compound	symmetry	theory	result
cubic TaCu$_3$S$_4$	P-43m, cubic	LDA	cell volume 141.2 Å³; number of formula units Z 1
MgC2	C2/m	HSE06	cell volume (Z = 4) 144.7 Å³